Computed values

Q: What does r2SCAN give for the (111) surface of Ni2MnGa (Fm-3m) (ending in Ni over Ga)?
A: The E_vac − E_F is 4.26 eV.

Q: What does HSEsol give for a (101) slab of Cu₂Al₅ (I4/mmm, no. 139) (slab thickness = 8.3 Å)?
A: The E_vac − E_F is 4.08 eV.

Task: estimate the r2SCAN result for a (0001) slab of Zr₁₀Si₇ (P3̄1m, no. 162) (2 Zr termination above Zr₃Si₃).
Answer: E_vac − E_F 2.84 eV

Q: What does r2SCAN give for a (001) slab of Sr₃FeRhO₇ (I4mm, no. 107) (O termination above Sr)?
A: The E_vac − E_F is 2.76 eV.

Task: estimate the r2SCAN result for a (111) slab of Heusler ScPd₂In (Fm3̄m, no. 225) (a half-occupied layer of Pd termination above In).
Answer: E_vac − E_F 4.24 eV

Q: What does r2SCAN give for a (001) slab of Y₄ScRh₅ (P4/mmm, no. 123) (a half-occupied layer of Y termination above Rh, Y, Rh, Y, Rh and Sc)?
A: The E_vac − E_F is 2.27 eV.

Q: What does r2SCAN give for a (100) slab of MnRhSb (F4̄3m, no. 216) (MnSb termination above Rh)?
A: The E_vac − E_F is 4.20 eV.

Experiment gives TiSi2 (Fddd) a work function of 3.95 eV.
Q: What does r2SCAN give for a (111) slab of C54 TiSi₂ (Fddd, no. 70) (Si termination above Si and Ti)?
A: The E_vac − E_F is 4.52 eV.

Q: What does r2SCAN give for a (100) slab of CaAuGa (Pnma, no. 62) (a half-occupied layer of Ca termination above Ca)?
A: The E_vac − E_F is 2.57 eV.

Task: estimate the r2SCAN result for the (110) surface of LaNiSi2 (Cmcm) (ending in La over Si).
Answer: E_vac − E_F 2.74 eV

Q: What does r2SCAN give for a (110) slab of Pd₅Cu₂In₂ (P4₂/mnm, no. 136)?
A: The E_vac − E_F is 4.45 eV.

Task: estimate the r2SCAN result for a (001) slab of V₄NiB₄ (C2/m, no. 12) (spin polarization neglected).
Answer: E_vac − E_F 4.45 eV

Task: estimate the r2SCAN result for the (11-21) surface of ZrRuSi (P-62m) (ending in 2 Si over 2 Zr).
Answer: E_vac − E_F 4.18 eV

Task: estimate the r2SCAN result for a (100) slab of Ca₅Ag₄Zn (P4/mmm, no. 123) (Ag₄Zn termination above 5 Ca).
Answer: E_vac − E_F 3.84 eV

Task: estimate the PBEsol result for the (101) surface of Zr2BiO2 (I4/mmm) (3.5 Å film).
Answer: E_vac − E_F 3.19 eV

Task: estimate the r2SCAN-L result for a (010) slab of ScPt₂Si (Cmcm, no. 63) (slab thickness = 14.6 Å).
Answer: E_vac − E_F 3.56 eV

Q: What does r2SCAN give for the (111) surface of Co2MnGe (Fm-3m) (ending in half a plane of Mn over Co)?
A: The E_vac − E_F is 3.92 eV.

In the lab, RuO2 (P42/mnm) shows a work function of 5 eV.
Task: estimate the vdW-DF-C09 result for the (110) surface of RuO2 (C2/m) (9.0 Å film).
Answer: E_vac − E_F 4.48 eV

Task: estimate the r2SCAN+D3(BJ) result for a (101̄0) slab of Au₃CuIn₂Sn₆ (P3̄m1, no. 164) (slab thickness = 11.4 Å).
Answer: E_vac − E_F 4.27 eV

Q: What does HISS give for a (010) slab of Hf₂RuSi₂ (C2/m, no. 12) (slab thickness = 6.0 Å)?
A: The E_vac − E_F is 4.30 eV.

Task: estimate the r2SCAN+SOC result for a (110) slab of Y₂AgSe (Cmcm, no. 63) (slab thickness = 11.7 Å).
Answer: E_vac − E_F 2.84 eV

Q: What does r2SCAN give for a (211) slab of CsCl-type MgAu?
A: The E_vac − E_F is 3.94 eV.

Q: What does r2SCAN give for a (112) slab of Ta₄ZnB (P4/nbm, no. 125)?
A: The E_vac − E_F is 3.97 eV.

Q: What does r2SCAN give for a (110) slab of Cu₇Al (Fm3̄m, no. 225)?
A: The E_vac − E_F is 4.46 eV.